We ran r2SCAN on orthorhombic Sr<sub>3</sub>PtGa<sub>2</sub> [#62] and found that its Sr 4d partial density of states at the Fermi level per eV per Sr atom is 0.55, its Pt 5d partial density of states at the Fermi level per eV per Pt atom is 0.29, its Ga 4s partial density of states at the Fermi level per eV per Ga atom is 0.021 and its Ga 4p partial density of states at the Fermi level per eV per Ga atom is 1.21.

We ran r2SCAN+rVV10 on tetragonal Y<sub>4</sub>ZrSb<sub>5</sub> [#87] and found that its Y 4d partial density of states at the Fermi level per eV per Y atom is 0.29, its Zr 4d partial density of states at the Fermi level per eV per Zr atom is 0.83, its Sb 5s partial density of states at the Fermi level per eV per Sb atom is 0.002 and its Sb 5p partial density of states at the Fermi level per eV per Sb atom is 0.096.

We ran r2SCAN on tetragonal Mn<sub>6</sub>AlGe [#123] and found that its Mn 3d partial density of states at the Fermi level per eV per Mn atom is 0.52, its Al 3p partial density of states at the Fermi level per eV per Al atom is 0.27, its Ge 4s partial density of states at the Fermi level per eV per Ge atom is 0.005 and its Ge 4p partial density of states at the Fermi level per eV per Ge atom is 0.14.

We ran r2SCAN on rhombohedral YSc<sub>2</sub>MgAu<sub>4</sub> [#166] and found that its Y 4d partial density of states at the Fermi level per eV per Y atom is 0.60, its Sc 3d partial density of states at the Fermi level per eV per Sc atom is 0.83 and its Au 5d partial density of states at the Fermi level per eV per Au atom is 0.069.

When LaRu2B2 [I4/mmm] is calculated with r2SCAN, the La 5d partial density of states at the Fermi level per eV per La atom is 0.62, the La 4f partial density of states at the Fermi level per eV per La atom is 0.040, the Ru 4d partial density of states at the Fermi level per eV per Ru atom is 0.43 and the B 2p partial density of states at the Fermi level per eV per B atom is 0.22.

We ran r2SCAN on hexagonal Eu<sub>2</sub>Ni<sub>12</sub>P<sub>7</sub> [#174] and found that its Eu 5d partial density of states at the Fermi level per eV per Eu atom is 0.51, its Eu 4f partial density of states at the Fermi level per eV per Eu atom is 0.92, its Ni 3d partial density of states at the Fermi level per eV per Ni atom is 0.75 and its P 3p partial density of states at the Fermi level per eV per P atom is 0.41.

We ran r2SCAN on hexagonal Yb<sub>2</sub>Pb [#194] and found that its Yb 5d partial density of states at the Fermi level per eV per Yb atom is 0.097, its Yb 4f partial density of states at the Fermi level per eV per Yb atom is 0.72, its Pb 6s partial density of states at the Fermi level per eV per Pb atom is 0.002 and its Pb 6p partial density of states at the Fermi level per eV per Pb atom is 0.085.

When Ti10NiSb5 [I422] is calculated with r2SCAN, the Ti 3d partial density of states at the Fermi level per eV per Ti atom is 0.92, the Ni 3d partial density of states at the Fermi level per eV per Ni atom is 0.66, the Sb 5s partial density of states at the Fermi level per eV per Sb atom is 0.007 and the Sb 5p partial density of states at the Fermi level per eV per Sb atom is 0.062.

We ran r2SCAN on Y2Ni3PdP4 [P-4m2] and found that its Y 4d partial density of states at the Fermi level per eV per Y atom is 0.27, its Ni 3d partial density of states at the Fermi level per eV per Ni atom is 0.40, its Pd 4d partial density of states at the Fermi level per eV per Pd atom is 0.28 and its P 3p partial density of states at the Fermi level per eV per P atom is 0.23.

We ran r2SCAN on Ca2Au3Si [Pmm2] and found that its Ca 3d partial density of states at the Fermi level per eV per Ca atom is 0.27, its Au 5d partial density of states at the Fermi level per eV per Au atom is 0.058 and its Si 3p partial density of states at the Fermi level per eV per Si atom is 0.50.

When tetragonal Tl<sub>2</sub>AgMnCl<sub>6</sub> [#87] is calculated with r2SCAN+U+rVV10, the Tl 6s partial density of states at the Fermi level per eV per Tl atom is 0.00, the Tl 6p partial density of states at the Fermi level per eV per Tl atom is 0.001, the Ag 4d partial density of states at the Fermi level per eV per Ag atom is 0.25, the Mn 3d partial density of states at the Fermi level per eV per Mn atom is 0.20 and the Cl 3p partial density of states at the Fermi level per eV per Cl atom is 0.11.

We ran r2SCAN on hexagonal PtSi [#194] and found that its Pt 5d partial density of states at the Fermi level per eV per Pt atom is 0.20 and its Si 3p partial density of states at the Fermi level per eV per Si atom is 0.31.

When tetragonal RhPt<sub>5</sub>Zn<sub>4</sub> [#123] is calculated with r2SCAN, the Rh 4d partial density of states at the Fermi level per eV per Rh atom is 1.14, the Pt 5d partial density of states at the Fermi level per eV per Pt atom is 0.28 and the Zn 3d partial density of states at the Fermi level per eV per Zn atom is 0.009.

We ran r2SCAN on SrPdAl4 [Pmma] and found that its Sr 4d partial density of states at the Fermi level per eV per Sr atom is 0.30, its Pd 4d partial density of states at the Fermi level per eV per Pd atom is 0.15 and its Al 3p partial density of states at the Fermi level per eV per Al atom is 0.19.

We ran r2SCAN on monoclinic Mg<sub>8</sub>Pd<sub>2</sub>Bi [#12] and found that its Pd 4d partial density of states at the Fermi level per eV per Pd atom is 0.099, its Bi 6s partial density of states at the Fermi level per eV per Bi atom is 0.017 and its Bi 6p partial density of states at the Fermi level per eV per Bi atom is 0.35.

When rhombohedral BaNi<sub>2</sub>Ir [#166] is calculated with r2SCAN, the Ba 5d partial density of states at the Fermi level per eV per Ba atom is 0.11, the Ni 3d partial density of states at the Fermi level per eV per Ni atom is 1.40 and the Ir 5d partial density of states at the Fermi level per eV per Ir atom is 1.88.

We ran r2SCAN on orthorhombic Pd<sub>4</sub>SnAs [#62] and found that its Pd 4d partial density of states at the Fermi level per eV per Pd atom is 0.18, its Sn 5s partial density of states at the Fermi level per eV per Sn atom is 0.059, its Sn 5p partial density of states at the Fermi level per eV per Sn atom is 0.30, its As 4s partial density of states at the Fermi level per eV per As atom is 0.080 and its As 4p partial density of states at the Fermi level per eV per As atom is 0.35.

When Ba2Au3Zn4Bi [P-4m2] is calculated with r2SCAN, the Ba 5d partial density of states at the Fermi level per eV per Ba atom is 0.65, the Au 5d partial density of states at the Fermi level per eV per Au atom is 0.048, the Zn 3d partial density of states at the Fermi level per eV per Zn atom is 0.006, the Bi 6s partial density of states at the Fermi level per eV per Bi atom is 0.034 and the Bi 6p partial density of states at the Fermi level per eV per Bi atom is 0.40.

We ran r2SCAN+rVV10 on hexagonal La<sub>2</sub>NiBeI [#187] and found that its La 5d partial density of states at the Fermi level per eV per La atom is 0.68, its La 4f partial density of states at the Fermi level per eV per La atom is 0.082, its Ni 3d partial density of states at the Fermi level per eV per Ni atom is 0.25 and its I 5p partial density of states at the Fermi level per eV per I atom is 0.037.

We ran r2SCAN on hexagonal La<sub>7</sub>Rh<sub>5</sub>In<sub>6</sub>Ge<sub>3</sub> [#174] and found that its Ge 4p partial density of states at the Fermi level per eV per Ge atom is 0.61.

We ran r2SCAN on Sc5Ru4Hg [P4/mmm] and found that its Sc 3d partial density of states at the Fermi level per eV per Sc atom is 0.48, its Ru 4d partial density of states at the Fermi level per eV per Ru atom is 0.40 and its Hg 5d partial density of states at the Fermi level per eV per Hg atom is 0.028.

When Nb6Mo [C2/m] is calculated with r2SCAN, the Nb 4d partial density of states at the Fermi level per eV per Nb atom is 1.06 and the Mo 4d partial density of states at the Fermi level per eV per Mo atom is 0.72.

When orthorhombic La<sub>5</sub>Au<sub>2</sub>C<sub>2</sub> [#55] is calculated with r2SCAN, the La 5d partial density of states at the Fermi level per eV per La atom is 0.80, the La 4f partial density of states at the Fermi level per eV per La atom is 0.10, the Au 5d partial density of states at the Fermi level per eV per Au atom is 0.062 and the C 2p partial density of states at the Fermi level per eV per C atom is 0.30.

When orthorhombic YPdP [#62] is calculated with r2SCAN, the Y 4d partial density of states at the Fermi level per eV per Y atom is 0.052, the Pd 4d partial density of states at the Fermi level per eV per Pd atom is 0.012 and the P 3p partial density of states at the Fermi level per eV per P atom is 0.007.